We ran DFT (PBEsol) on ordered GeS₀.₂₅Se₀.₅Te₀.₂₅ (Pmmm, #47) and found that its unit cell volume is 175.7 Å³ and its number of atoms in the cell is 8. When CaMn₃V₄O₁₂ (C2/m, #12) is calculated with r2SCAN+U, the unit cell volume (40 atoms) is 406.0 Å³ and the volume per atom is 10.15 Å³. When LaFeS₃ (Pm3̄m, #221) is calculated with DFT (PBE), the unit cell volume (5 atoms) is 96.78 Å³. When cubic perovskite RbMgF₃ is calculated with PET-OMat-S+D3(BJ) (machine-learned potential), the unit cell volume (5 atoms) is 68.45 Å³. When Mn₃Sn (P6₃/mmc, #194) is calculated with r2SCAN+D3, the unit cell volume is 130.1 Å³, the number of formula units Z is 2 and the volume per atom is 16.26 Å³. We ran DFT (PBE) on Sr6AlGaN6 (P-6) and found that its unit cell volume is 273.1 Å³, its number of atoms in the cell is 14 and its volume per atom is 19.50 Å³. We ran SG4 on Mg₃La₄Ge (P4/mmm, #123) and found that its unit cell volume is 229.5 Å³ and its number of atoms in the cell is 8. When SnSi₇ (R3m, #160) is calculated with r2SCAN meta-GGA, the unit cell volume (hexagonal axes) is 523.0 Å³ and the number of formula units Z is 3. When Zr₂NbPt₉ (P4/mmm, #123) is calculated with r2SCAN meta-GGA, the unit cell volume (12 atoms) is 193.0 Å³. When W₂HfS₂Se₂Te₂ (P3m1, #156) is calculated with r2SCAN+D3(BJ), the unit cell volume is 200.1 Å³ and the number of atoms in the cell is 9. We ran r2SCAN meta-GGA on Sc₃As₂S (Immm, #71) and found that its unit cell volume is 235.1 Å³ and its number of formula units Z is 2. When AgInTe₂ (Pmn2₁, #31) is calculated with r2SCAN meta-GGA, the unit cell volume (8 atoms) is 274.6 Å³. When ZrO₂ (Pca2₁, #29) is calculated with rigid-ion Morse (force field), the unit cell volume (Z = 4) is 137.0 Å³. When Cr₁₀In₂SnGe₃ (Fmm2, #42) is calculated with DFT (PBE), the unit cell volume is 970.9 Å³, the number of formula units Z is 4 and the volume per atom is 15.17 Å³. When ordered SrHf₀.₅Zr₀.₅O₃ (P4/m, #83) is calculated with MACE-MPA-0 (machine-learned potential), the unit cell volume (10 atoms) is 142.0 Å³ and the volume per atom is 14.20 Å³. We ran CHGNet 0.3.0 (machine-learned potential) on K₂TlIn (F4̄3m, #216) and found that its unit cell volume (Z = 4) is 555.0 Å³. We ran PET-OMat-S+D3(BJ) (machine-learned potential) on orthorhombic BaTiO₃ and found that its unit cell volume (Z = 2) is 131.4 Å³. When CaHfZrIr₂ (I4̄m2, #119) is calculated with r2SCAN+SOC, the unit cell volume (10 atoms) is 221.3 Å³ and the volume per atom is 22.13 Å³. When CuCdVO₄ (Cmcm, #63) is calculated with r2SCAN+rVV10, the unit cell volume (Z = 4) is 344.7 Å³. We ran r2SCAN meta-GGA on Ta₃NbPt (Cm, #8) and found that its unit cell volume (Z = 2) is 173.8 Å³. When Pt₃Ni₂CuAl₆ (Cmmm, #65) is calculated with r2SCAN meta-GGA, the unit cell volume is 320.8 Å³ and the number of atoms in the cell is 24. We ran HISS on TiCrN (P4/nmm, #129) and found that its unit cell volume (6 atoms) is 59.85 Å³. When AlB3N3P (Amm2) is calculated with DFT (PBEsol), the unit cell volume is 136.3 Å³ and the number of atoms in the cell is 16. We ran HSE06 hybrid DFT on Cu2NiSn3 (Cmmm) and found that its unit cell volume (12 atoms) is 220.7 Å³. When Ti₈Mo₄NiRh₃ (Pm3̄m, #221) is calculated with DFT (PBEsol), the unit cell volume is 231.8 Å³, the number of formula units Z is 1 and the volume per atom is 14.49 Å³. We ran DFT-LDA on GeBi₂Se₂Te₂ (R3̄m, #166) and found that its unit cell volume (hexagonal axes) is 571.7 Å³, its number of atoms in the cell is 21 and its volume per atom is 27.22 Å³. We ran DFT (PBEsol) on β-Ga2O3 (C2/m) and found that its unit cell volume is 211.6 Å³ and its number of formula units Z is 4. When Y₄ZrSi₃ (P3̄1m, #162) is calculated with r2SCAN meta-GGA, the unit cell volume (16 atoms) is 375.5 Å³. We ran r2SCAN meta-GGA on CoSnSi (F4̄3m, #216) and found that its unit cell volume is 190.9 Å³ and its number of atoms in the cell is 12. When CrCo4Ga3 (P4/mmm) is calculated with r2SCAN meta-GGA, the unit cell volume is 92.68 Å³, the number of atoms in the cell is 8 and the volume per atom is 11.58 Å³. We ran r2SCAN, at 300 K with vibrations on Be (P6₃/mmc, #194) and found that its unit cell volume (2 atoms) is 16.16 Å³. We ran BEEF-vdW on Se (C2/m, #12) and found that its unit cell volume (16 atoms) is 579.9 Å³.